Computed values

Crystal  Space group  Theory  Remark  Result
rhombohedral Ga₄Al₂PAs₅  No. 146  r2SCAN  -  unit cell volume (hexagonal axes) 804.9 Å³; number of formula units Z 3
cubic cobalt palladium telluride (CoPd₆Te)  No. 225  r2SCAN  -  volume of the conventional unit cell 494.4 Å³; number of formula units Z 4; volume per atom 15.45 Å³
tetragonal gadolinium tin sulfide (GdSnS)  No. 129  r2SCAN  -  volume of the conventional unit cell (Z = 2) 173.3 Å³; volume per atom 28.88 Å³
orthorhombic intermetallic Na₂Pd₃  No. 71  MACE-MPA-0 (machine-learned potential)  -  unit cell volume 213.4 Å³; number of atoms in the cell 10; volume per atom 21.34 Å³
hexagonal magnesium copper arsenide (MgCuAs)  No. 186  r2SCAN  -  unit cell volume 97.95 Å³; number of formula units Z 2
trigonal nickel iodide (NiI₃)  No. 150  PBEsol  -  unit-cell volume 354.0 Å³; number of formula units Z 3
YHCl2  P63/mmc  HSE06+D3(BJ)  -  unit-cell volume 150.4 Å³; number of atoms in the cell 8; volume per atom 18.80 Å³
orthorhombic strontium cobalt hydride (SrCo₂H₆)  No. 51  r2SCAN  -  unit cell volume 161.5 Å³; number of atoms in the cell 18
tetragonal lead zinc tin telluride (Pb₂ZnSn₂Te₅)  No. 99  PBEsol  -  cell volume V 296.4 Å³; number of atoms in the cell 10; volume per atom 29.64 Å³
orthorhombic intermetallic Y₂CoNi  No. 38  r2SCAN  -  cell volume V (8 atoms) 165.6 Å³; volume per atom 20.70 Å³
tetragonal Al₃P₂As  No. 119  PBE  -  conventional cell volume 261.3 Å³; number of formula units Z 2
orthorhombic InAlAsP  No. 25  PET-OMat-S (machine-learned potential)  -  unit-cell volume (4 atoms) 99.28 Å³; volume per atom 24.82 Å³
tetragonal rubidium copper oxide (RbCuO)  No. 139  r2SCAN  -  unit cell volume (24 atoms) 523.0 Å³
tetragonal Ga₂Al₃NAs₄  No. 119  GFN1-xTB (tight binding)  -  unit cell volume 398.2 Å³; number of formula units Z 2
HfTaP2  Imm2  r2SCAN  -  conventional cell volume 135.1 Å³; number of formula units Z 2
tetragonal cobalt nickel tin silicide (CoNiSnSi)  No. 99  r2SCAN  -  cell volume (4 atoms) 54.69 Å³
orthorhombic bismuth triselenide  -  GFN1-xTB (tight binding)  doubtful: it relaxed to a cell whose proportions differ from the given one's by over 8%  conventional cell volume (Z = 4) 503.2 Å³; volume per atom 25.16 Å³
orthorhombic intermetallic Ta₃CuAu₂Zn₆  No. 65  BEEF-vdW  -  unit cell volume 383.8 Å³; number of formula units Z 2
monoclinic intermetallic Ba₂Co₃IrCu₂  No. 6  PBEsol  -  unit cell volume 159.6 Å³; number of atoms in the cell 8
MgZnO2  R3m  rigid-ion Morse (force field)  -  unit cell volume (hexagonal axes) 285.1 Å³; number of atoms in the cell 24
hexagonal intermetallic Sc₃Ir₂Sn₃  No. 189  GAM  -  conventional cell volume (8 atoms) 160.3 Å³
tetragonal intermetallic CaIrAl₅Ga  No. 99  r2SCAN  -  conventional cell volume (8 atoms) 150.7 Å³
orthorhombic hafnium titanium silicide (HfTiSi₄)  No. 38  PBE  -  cell volume V 184.8 Å³; number of formula units Z 2; volume per atom 15.40 Å³
HgZn2Sb3  Pbca  r2SCAN  -  conventional cell volume 1252 Å³; number of atoms in the cell 48
Al3BAs4  Cm  GAM  -  cell volume V 339.1 Å³; number of atoms in the cell 16
cubic intermetallic InPb  No. 221  PET-OMAD-S (machine-learned potential)  -  cell volume (Z = 1) 56.15 Å³
hexagonal EuCoOS  No. 186  r2SCAN  -  cell volume V (Z = 2) 137.7 Å³; volume per atom 17.21 Å³
rhombohedral In₅N₃As₂  No. 160  r2SCAN  -  unit cell volume (hexagonal axes, Z = 3) 604.2 Å³
orthorhombic In₅P₃S₃  No. 25  r2SCAN+rVV10  -  unit-cell volume (Z = 1) 288.5 Å³
ScZrTe  P4/nmm  PBEsol  -  conventional cell volume (6 atoms) 131.9 Å³
tetragonal ordered HgS₀.₅Te₀.₅  No. 122  Stillinger-Weber (force field)  -  unit cell volume (16 atoms) 464.9 Å³
tetragonal calcium dioxide  No. 139  MACE-MPA-0 (machine-learned potential)  -  unit cell volume (Z = 2) 76.90 Å³